When WFe4NiAl4 (space group R-3m) is calculated with r²SCAN, the magnetic moment is 0.00 μB/formula unit.

We ran r²SCAN on tetragonal V4W3 (space group I4/mmm) and found that its magnetic moment per formula unit is 0.00 μB.

When tetragonal UCoP2 (space group P4/nmm) is calculated with optB86b-vdW, the magnetic moment is 1.22 μB per formula unit.

We ran r²SCAN on tetragonal Cs2Cu2CrS4 (space group P4_2/mcm) and found that its net moment per formula unit is 2.00 μB.

We ran r²SCAN on rhombohedral NaLa8H8S6 (space group R-3m) and found that its net magnetic moment is 0.00 μB per formula unit.

When monoclinic TiCoRh (space group P2/c) is calculated with GGA-PBEsol (remark: doubtful), the total spin moment per formula unit is 0.10 μB.

We ran r²SCAN on orthorhombic LaBiS3 (space group Pnma) and found that its net magnetic moment per f.u. is 0.00 μB.

We ran BEEF-vdW on monoclinic CoRuNi2 (space group Pm) (remark: another spin order may be lower) and found that its total magnetization is 2.12 μB per formula unit.

When RbYSe2 (space group P63/mmc) is calculated with r2SCAN+rVV10, the magnetic moment per formula unit is 0.00 μB.

When rhombohedral Cs2Pd2Sn (space group R-3m) is calculated with r2SCAN+rVV10 (remark: the magnetic order is undecided), the net magnetic moment is 0.34 μB/formula unit.

When tetragonal Cu2O2F (space group I4/mmm) is calculated with r²SCAN, the total magnetic moment is 0.00 μB/formula unit.

We ran r²SCAN on orthorhombic FeCo5 (space group Cmmm) and found that its net magnetic moment is 11.84 μB/formula unit.

We ran r2SCAN+U on triclinic LiV4O10 (space group P-1) (remark: the magnetic order is undecided) and found that its total spin moment is 1.00 μB per formula unit.

When monoclinic Bi2Zr5O13 (space group P2_1/c) is calculated with GGA-PBEsol, the net magnetic moment per f.u. is 0.00 μB.

We ran HSE06+D3 on monoclinic Rb3Li2SiAs3 (space group C2/m) and found that its total magnetic moment is 0.00 μB per formula unit.

When hexagonal Sc2AsTe (space group P6_3/mmc) is calculated with r²SCAN, the total spin moment per formula unit is 0.00 μB.

When tetragonal PtNi3 (space group I4/mmm) is calculated with PBEsol+SOC, the total magnetic moment is 2.27 μB/formula unit.

We ran GGA-PBEsol on cubic Cs2KMoCl6 (space group Fm-3m) (remark: other calculations of this phase find no net moment) and found that its magnetic moment per formula unit is 3.0 μB.

When trigonal SrAl2GeO6 (space group P312) is calculated with r²SCAN, the total magnetic moment is 0.00 μB per formula unit.

We ran r²SCAN on FeSe (space group P63mc) (remark: not the ground state) and found that its magnetic moment per formula unit is 3.95 μB.

We ran LDA on hexagonal MnFe (space group P6mm) (remark: another spin order may be lower) and found that its net magnetic moment is 5.95 μB/formula unit.

When hexagonal NaCd2 (space group P6/mmm) is calculated with r²SCAN, the total magnetization is 0.00 μB per formula unit.

We ran optB86b-vdW on rhombohedral Fe2O3 (space group R-3c) (remark: other calculations of this phase find no net moment) and found that its magnetic moment is 2.0 μB per formula unit.

We ran r²SCAN on orthorhombic CrPd4Au (space group Pmmm) and found that its net magnetic moment is 0.00 μB per formula unit.

We ran r²SCAN on tetragonal perovskite RbTaO3 and found that its net moment is 0.00 μB/formula unit.

When NaTlO (space group P63mc) is calculated with r²SCAN, the net magnetic moment per f.u. is 0.00 μB.

When Ba3Gd2Th5As10 (space group P-3m1) is calculated with r2SCAN+rVV10 (remark: the magnetic order is undecided), the total magnetic moment is 0.00 μB/formula unit.

We ran r²SCAN on Co2IrB (space group Pnma) and found that its total magnetization is 3.57 μB per formula unit.

When MgVI4 (space group P2/m) is calculated with PBEsol+SOC (remark: another spin order may be lower), the net magnetic moment is 3.00 μB per formula unit.

When orthorhombic InNbTeO5(TeO3) (space group Pca2_1) is calculated with r2SCAN+rVV10, the magnetic moment is 0.00 μB/formula unit.

We ran r²SCAN on triclinic Gd2BiAuO6 (space group P-1) and found that its net magnetic moment is 0.00 μB/formula unit.

When tetragonal K2CaCuF6 (space group P4/mmm) is calculated with r²SCAN (remark: the magnetic order is undecided), the magnetic moment is 0.00 μB/formula unit.